DFT results

r2SCAN+rVV10 predicts that Ag2SnAsTe4 (P2/m, #10) has an Ag–Te nearest-neighbor distance of 2.92 Å, an As–Te nearest-neighbor distance of 2.95 Å and a Sn–Te nearest-neighbor distance of 3.02 Å.

r2SCAN gives NbVWRu (F-43m) a ΔH_f of -0.2 eV atom⁻¹.

r2SCAN gives FrBe2(BO3)F2 (R32, #155) a mean atomic volume of 14 A^3/atom.

HSE06 predicts that bismuth copper oxysulfide (P4/nmm, #129) has a computed band gap of 1.4 eV. As measured, it has a band gap of 1.07 eV (approximate).

r2SCAN predicts that Ti3SnH (Pm-3m) has a fractional change in magnetic moment per fractional change in volume of 5.06 and a bulk modulus under hydrostatic loading of 126 GPa.

SevenNet-l3i5 (machine-learned potential) predicts that CrRu5Al4 (P4/mmm, #123) has a polycrystalline shear modulus in the Voigt-Reuss-Hill approximation of 68.96 GPa, a Young's modulus (Voigt–Reuss–Hill average) of 186.6 GPa, a second-order elastic constant C11 of 305.1 GPa, a second-order elastic constant C12 of 153.6 GPa, a second-order elastic constant C13 of 165.3 GPa and a second-order elastic constant C33 of 325.0 GPa.

r2SCAN gives Y5TiN6 (C2/m) a B_0 of 182 GPa.

r2SCAN+rVV10 predicts that Sn2Se3S (Pm, #6) (at T = 600 K) has a cubic force at classical thermal amplitudes (% of harmonic) of 23, a four-phonon percentage of the total scattering rate of heat-carrying phonons of 9 and a percentage contribution of tunneling to thermal conductivity of 5.

r2SCAN+rVV10 with HSE06 band edges predicts that Ba_{i} in rock-salt barium sulfide (Fm-3m, #225) (defect formation energy minimized over growth conditions) (remark: further charges may be stable) has an E_f(q = +2, E_F = E_VBM) of -1.86 eV and an E_f(q = +1, E_F = E_VBM) of 1.05 eV.

r2SCAN predicts that Sr3Rh2O9 (R-3c) has an energy above the hull (EAH) of 17 meV atom⁻¹, an E_coh per atom of 4.75 eV atom⁻¹ and a crystal density of 5.70 g/cm^3.

r2SCAN predicts that calcite-type chromium borate has a crystal density of 4.26 g/cm^3, an energy relative to competing phases of -35 meV atom⁻¹ and an E_coh per atom of 6.16 eV atom⁻¹.

r2SCAN gives Ba2WO5 (Pnma, #62) a phonon free energy at 50 K of 56 meV atom⁻¹, a phonon free energy at 100 K of 52 meV atom⁻¹, a phonon free energy at 200 K of 38 meV atom⁻¹, a phonon free energy at 298 K of 15 meV atom⁻¹, a phonon free energy at 600 K of -93 meV atom⁻¹ and a phonon free energy at 1000 K of -292 meV atom⁻¹.

r2SCAN gives TiNiPt2 (I4/mmm, #139) an average Bader volume per Ti atom of 8.7 Å^3, an average Bader volume per Ni atom of 11.3 Å^3 and an average Bader volume per Pt atom of 17.9 Å^3.

r2SCAN predicts that Zr3Ni4Ge2Si2 (Immm) has a second-order elastic constant C11 of 311 GPa, a second-order elastic constant C12 of 120 GPa, a second-order elastic constant C13 of 96.8 GPa, a second-order elastic constant C22 of 298 GPa, a second-order elastic constant C23 of 88.9 GPa and a second-order elastic constant C33 of 337 GPa.

HSE06 gives CsNaMoCl6 (P312, #149) ((0001) biaxial strain, ε = -2.4%) a computed band gap of 1.5 eV.

r2SCAN gives β-Ca2SiO4 (P21/c) a conduction-band Fröhlich electron–phonon coupling constant of 2.62, an electron-polaron binding energy E_b of 170 meV, a polaron effective mass m*_p (electron) of 0.88 m_0 and an average ħω_LO of 63 meV.